First-principles data

| crystal | space group | method | result |
|---|---|---|---|
| C<sub>16</sub>H<sub>12</sub>Cu<sub>2</sub>HgI<sub>4</sub>N<sub>2</sub>S | C2/c, #15 | r2SCAN+rVV10 | magnitude of the Cu quadrupole coupling constant 22.5 MHz; highest nuclear quadrupole resonance frequency of copper 11.4 MHz; electric field gradient V<sub>zz</sub> at S -18.6 ×10²¹ V/m²; EFG asymmetry parameter η at the S site 0.65; magnitude of the S quadrupole coupling constant 31.2 MHz; highest nuclear quadrupole resonance frequency of sulfur 16.7 MHz |
| C<sub>9</sub>H<sub>13</sub>CuIN<sub>9</sub>S<sub>3</sub> | P-1, #2 | r2SCAN+rVV10 | magnitude of the I quadrupole coupling constant 218 MHz; highest nuclear quadrupole resonance frequency of iodine 61.8 MHz |
| barium magnesium germanide (BaMg<sub>2</sub>Ge) | P4/nmm, #129 | r2SCAN meta-GGA | magnitude of the Ge quadrupole coupling constant 34.5 MHz; highest nuclear quadrupole resonance frequency of germanium 5.75 MHz |
| NaLa(NH<sub>2</sub>)<sub>4</sub> | Cc, #9 | r2SCAN meta-GGA | magnitude of the La quadrupole coupling constant 15.8 MHz; highest nuclear quadrupole resonance frequency of lanthanum 3.24 MHz |
| aluminum niobium vanadium oxide (AlNbVO<sub>6</sub>) | P4<sub>2</sub>nm, #102 | r2SCAN+U | magnitude of the Nb quadrupole coupling constant 43.5 MHz; highest nuclear quadrupole resonance frequency of niobium 7.23 MHz; electric field gradient V<sub>zz</sub> at V 7.43 ×10²¹ V/m²; EFG asymmetry parameter η at the V site 0.00; magnitude of the V quadrupole coupling constant 9.34 MHz; highest nuclear quadrupole resonance frequency of vanadium 2.00 MHz |
| Eu2Mg(BO3)2 | C2/m | r2SCAN meta-GGA | magnitude of the Mg quadrupole coupling constant 4.64 MHz; highest nuclear quadrupole resonance frequency of magnesium 1.29 MHz; electric field gradient V<sub>zz</sub> at B 2.65 ×10²¹ V/m²; EFG asymmetry parameter η at the B site 0.06; magnitude of the B quadrupole coupling constant 2.60 MHz; highest nuclear quadrupole resonance frequency of boron 1.30 MHz |
| Hf<sub>3</sub>Au<sub>2</sub>Al intermetallic | Fd-3m, #227 | r2SCAN meta-GGA | magnitude of the Al quadrupole coupling constant 1.43 MHz; highest nuclear quadrupole resonance frequency of aluminum 0.429 MHz |
| Pb2PoI2 | R-3m | r2SCAN+rVV10 | magnitude of the I quadrupole coupling constant 16.1 MHz; highest nuclear quadrupole resonance frequency of iodine 4.84 MHz |